{"compound": "LaPtNiZn", "space_group": "R3m", "method": "PBEsol+DMFT", "largest paramagnetic-state d-shell local moment at long times [Bohr magnetons]": 0.062, "max. d-shell μ_inst [Bohr magnetons]": 0.961, "quasi-particle mass in units of the bare band mass": 1.171}
{"compound": "wurtzite gallium nitride", "space_group": "No. 186", "measured": "band gap = 3.42 eV (direct)", "method": "DFT (r2SCAN)", "computed smallest direct gap [eV]": 2.31}
{"compound": "Zn2VWO6", "space_group": "P21/c", "method": "r2SCAN+U", "m*_DOS (electrons) [m₀]": 2.2, "conduction-band effective DOS at 300 K [per cm³]": 8.3e+19, "ΔE to next CB (same spin) [eV]": 0.66, "effective hole mass [m₀]": 2.1, "hole DOS mass m_dh [m₀]": 4.1, "effective density of states in the valence band at 300 K [per cm³]": 2.1e+20}
{"compound": "CuAsF5", "space_group": "No. 15", "method": "r2SCAN+rVV10", "linear pressure coefficient of E_g [meV/GPa]": -69.4, "computed ∂E_g/∂(ln V) [eV]": 1.73, "computed volume deformation potential of the minimum direct band gap [eV]": 1.55, "logarithmic derivative of the magnetic moment with respect to volume": -0.05, "bulk modulus under hydrostatic loading [GPa]": 24.9}
{"compound": "ZnAlCrO4", "space_group": "No. 74", "method": "r2SCAN+U", "electron effective mass m_e* along the b direction [m₀]": 1.1, "effective mass of electrons along the crystallographic a axis [m₀]": 1.6, "effective electron mass in the c direction [m₀]": 1.8}
{"compound": "rhombohedral tricalcium silicate", "space_group": "No. 160", "system": "negative charge carriers (e⁻)", "method": "r2SCAN with spin–orbit coupling", "thermopower S with 1e+18 carriers/cm³ at 600 K [μV K⁻¹]": -492, "thermopower S with 1e+19 carriers/cm³ at 600 K [μV K⁻¹]": -296, "thermopower S with 1e+20 carriers/cm³ at 600 K [μV K⁻¹]": -123}
{"compound": "LaGa", "space_group": "No. 221", "method": "DFT (r2SCAN)", "computed E_g [eV]": 0.00}
{"compound": "Na3Mg2P5O16", "space_group": "No. 13", "method": "DFT (r2SCAN)", "m*_DOS (electrons) [m₀]": 0.56, "conduction-band effective DOS at 300 K [per cm³]": 1e+19, "splitting between the lowest and second-lowest conduction bands [eV]": 0.23, "effective hole mass [m₀]": 8.8, "hole DOS mass m_dh [m₀]": 11, "effective density of states in the valence band at 300 K [per cm³]": 8.6e+20}
{"compound": "Ce6NbO12", "space_group": "No. 148", "method": "DFT (r2SCAN)", "remark": "the magnetic order is undecided", "maximum local magnetic moment [Bohr magnetons]": 0.77, "saturation magnetic polarisation J_s [T]": 0.20, "absolute spin polarisation at the Fermi level [%]": 100, "FM stabilisation energy against the most favourable competing order [meV per magnetic atom]": 2}
{"compound": "C5H8BrCuF2NO2", "space_group": "No. 11", "method": "r2SCAN+rVV10", "magnitude of the Cu quadrupole coupling constant [MHz]": 113, "highest nuclear quadrupole resonance frequency of copper [MHz]": 59.1, "zz component of the O electric-field-gradient tensor in its principal axis system [×10²¹ V/m²]": -12.8, "electric field gradient asymmetry η at the oxygen nucleus": 0.74, "magnitude of the O quadrupole coupling constant [MHz]": 7.90, "highest nuclear quadrupole resonance frequency of oxygen [MHz]": 2.18}
{"compound": "Y3MgAgAu2Cd2", "space_group": "No. 38", "method": "DFT (r2SCAN)", "Y 4d partial density of states at the Fermi level per eV per Y atom": 1.23, "Ag 4d partial density of states at the Fermi level per eV per Ag atom": 0.036, "Au 5d partial density of states at the Fermi level per eV per Au atom": 0.063, "Cd 4d partial density of states at the Fermi level per eV per Cd atom": 0.008}
{"compound": "ordered Ta3W0.5Mo0.5", "space_group": "No. 139", "method": "DFT (r2SCAN)", "remark": "metallic, and in good metals electrons carry most of the heat", "ratio of bulk modulus to shear modulus": 3.99, "longitudinal acoustic velocity [km/s]": 4.25, "transverse wave speed c_T [km/s]": 1.84, "mean sound velocity v_m [km/s]": 2.08, "Debye characteristic temperature [K]": 239, "minimum lattice contribution to the thermal conductivity [W/(m K)]": 0.66}
{"compound": "Ba4ScIr3O12", "space_group": "No. 166", "method": "DFT (r2SCAN)", "mean Bader basin volume V_Bader of Ba [Å3]": 22.2, "mean Bader basin volume V_Bader of Sc [Å3]": 8.2, "mean Bader basin volume V_Bader of Ir [Å3]": 11.4, "mean Bader basin volume V_Bader of O [Å3]": 12.4}
{"compound": "BaSrPt2Ge6", "space_group": "No. 38", "method": "DFT (r2SCAN)", "maximum first-shell bond length around germanium [Å]": 2.740}
{"compound": "CoPtSe4", "space_group": "No. 10", "system": "atomically thin sheet, 3-layer stack", "method": "optPBE-vdW", "energy of cleavage [J/m²]": 0.62}
{"compound": "Ti2Ni2AlBi", "space_group": "No. 122", "method": "hybrid DFT (HSE06)", "computed widest DOS gap near the Fermi level E_F [eV]": 0.684, "computed energy gap between occupied and unoccupied states [eV]": 0.684}